[r2SCAN] BaCr2P2 [I4/mmm]: volume = 20.6 Å³ per atom
[WC] TiCuFeAl [F4̄3m, No. 216]: volume = 12.7 Å³ per atom
[EAM (force field)] TiPt₂Al [P4/mmm, No. 123] (remark: doubtful: it relaxed to a cell whose proportions differ from the given one's by over 8%): volume = 15.6 Å³ per atom
[r2SCAN+rVV10] BaSrRh₂Ge₂ [P4mm, No. 99]: volume = 26.6 Å³ per atom
[r2SCAN+rVV10] Ca₂GaGeP [P2₁/m, No. 11]: volume = 24.6 Å³ per atom
[LDA] SrMgAg5 [I-4m2]: volume = 19.4 Å³ per atom
[r2SCAN+rVV10] Cs4KCuSb2 [R-3m]: volume = 42.3 Å³ per atom
[PBEsol] Nb₄As₃Se [P6̄m2, No. 187]: volume = 17.2 Å³ per atom
[r2SCAN] RhAu₂Sn₄ [C2/m, No. 12]: volume = 22.5 Å³ per atom
[r2SCAN+rVV10] RaHfAs₂ [R3̄m, No. 166]: volume = 27.4 Å³ per atom
[MACE-MPA-0 (machine-learned potential)] Ag3Au3O4 [R-3m], +2.4% uniaxial strain along [0001]: volume = 17.7 Å³ per atom
[PBEsol] AlBNP [P3m1, No. 156]: volume = 11.4 Å³ per atom
[r2SCAN] Mg₇Al [P6̄m2, No. 187]: volume = 21.6 Å³ per atom
[WC] L12 titanium trialuminide, +1.5% (001) biaxial strain: volume = 15.7 Å³ per atom
[r2SCAN] Hf₃Zr₃CN [P3, No. 143], 1:1 superlattice: volume = 18.2 Å³ per atom
[r2SCAN] ScCoSn [Pnma]: volume = 18.5 Å³ per atom
[HSEsol] Nb₃V₂Cr [Cmmm, No. 65], +3.6% (001) biaxial strain: volume = 15.4 Å³ per atom
[r2SCAN+rVV10] RbAg2Cd2Cl7 [I4/mmm]: volume = 25.0 Å³ per atom
[PBEsol] ordered Ge₀.₂₅Si₀.₇₅O₂ [Cmmm, No. 65]: volume = 8.2 Å³ per atom
[r2SCAN] K₂SbClF₆ [P1, No. 1]: volume = 20.3 Å³ per atom
[PET-OMat-S (machine-learned potential)] Ca₂Rh [I4/mcm, No. 140]: volume = 26.1 Å³ per atom
[vdW-DF-cx] Tl4MnSnF12 [R-3m], at 6 GPa: volume = 14.5 Å³ per atom
[r2SCAN+rVV10] K₄SnSe₄ [P4̄3n, No. 218]: volume = 33.8 Å³ per atom
[r2SCAN+rVV10] ZnSiSe3 [Cm]: volume = 23.4 Å³ per atom